Crystal & Symmetry & Theory & Result \\
\hline
Au1 Ga1 Sn1 & F-43m & r²SCAN & unit cell volume 265.7 Å³; number of formula units Z 4; volume per atom 22.15 Å³ \\
TaSi & Fm-3m & r²SCAN & unit cell volume 134.8 Å³; number of atoms in the cell 8; volume per atom 16.85 Å³ \\
Ge1 Na3 P3 Sn2 & P31m & r2SCAN+rVV10 & unit cell volume (Z = 1) 216.5 Å³ \\
Ce1 Co4 Ga1 & P-6m2 & r²SCAN & unit cell volume (6 atoms) 86.82 Å³ \\
P4 Ru6 Y1 & P-6m2 & MS-B86bl & unit cell volume (11 atoms) 152.6 Å³; volume per atom 13.88 Å³ \\
Al1 Pd5 & P4/mmm & LAK & unit cell volume 94.86 Å³; number of formula units Z 1 \\
Cd3 S2 Te1 & P-3m1 & r²SCAN & unit cell volume (Z = 2) 273.6 Å³ \\
Hg2SeTe & R-3m & PBEsol & unit cell volume (hexagonal axes) 300.6 Å³; number of formula units Z 3; volume per atom 25.05 Å³ \\
Hf3 Ir1 Ru2 & P4/mmm & HSE12s & unit cell volume (6 atoms) 101.9 Å³ \\
La1 S1 Te1 Tl1 & R3m & r²SCAN & unit cell volume (hexagonal axes, Z = 3) 405.3 Å³; volume per atom 33.78 Å³ \\
potassium trivanadate & P2_1/m & r2SCAN+rVV10 & unit cell volume (24 atoms) 329.8 Å³ \\
Al2 Fr2 Sb3 & C2/m & r2SCAN+rVV10 & unit cell volume 1046 Å³; number of formula units Z 4 \\
H3 O6 Rb1 Se2 & P2_12_12_1 & optB86b-vdW & unit cell volume 649.9 Å³; number of formula units Z 4 \\
Co8 Ge1 Sn1 & C2/m & PBEsol & unit cell volume 254.7 Å³; number of atoms in the cell 20 \\
CsNpSnSe3 & P21/m & r2SCAN+rVV10 & unit cell volume (12 atoms) 426.8 Å³ \\
Ag8In3 & C2/m & r²SCAN & unit cell volume (Z = 2) 406.5 Å³ \\
Mg4ZnCu3 & P4/mmm & r²SCAN & unit cell volume (Z = 1) 125.3 Å³; volume per atom 15.66 Å³ \\
lead fluoride & Fm-3m & PBE & unit cell volume (12 atoms) 215.4 Å³; volume per atom 17.95 Å³ \\
F6 Mn4 O6 Zn3 & I-43m & PBE+U & unit cell volume 552.5 Å³; number of formula units Z 2 \\
Ge1 Si3 & P-4m2 & PBEsol & unit cell volume 82.43 Å³; number of atoms in the cell 4 \\
sulvanite-type copper tantalum sulfide & - & PET-OMAD-S+D3(BJ) (machine-learned potential) & unit cell volume (8 atoms) 151.0 Å³; volume per atom 18.88 Å³ \\
Ge3 Rh4 Sb1 & Pm & r²SCAN & unit cell volume (8 atoms) 128.6 Å³ \\
Al1 Cu1 Zr1 & P6_3/mmc & r²SCAN & unit cell volume 100.9 Å³; number of formula units Z 2; volume per atom 16.81 Å³ \\
Sr2TiZrO6 & I4/m & SevenNet-l3i5 (machine-learned potential) & unit cell volume 266.1 Å³; number of atoms in the cell 20; volume per atom 13.31 Å³ \\
Ga3 Y4 Zn1 & P4/mmm & PBEsol & unit cell volume (Z = 1) 174.8 Å³ \\
Rb2Ni3S4 & Fmmm & PBEsol & unit cell volume 777.1 Å³; number of atoms in the cell 36; volume per atom 21.59 Å³ \\
Zr6Si & I4/mcm & r²SCAN & unit cell volume 614.9 Å³; number of atoms in the cell 28 \\
Au2 P2 Pb1 & Cmcm & PBEsol & unit cell volume 412.8 Å³; number of formula units Z 4 \\
Be1 Br1 N3 & C2/c & r2SCAN+rVV10 & unit cell volume 336.2 Å³; number of formula units Z 4 \\
Au1 Pt1 Rh1 Zr1 & Pmmm & PET-OMAD-S (machine-learned potential) & unit cell volume (4 atoms) 63.97 Å³; volume per atom 15.99 Å³ \\
Hf1 Ti2 Zn1 & P4/mmm & r²SCAN & unit cell volume 70.00 Å³; number of atoms in the cell 4 \\
zirconium vanadate & P6_3/mmc & r²SCAN & unit cell volume 396.6 Å³; number of formula units Z 2 \\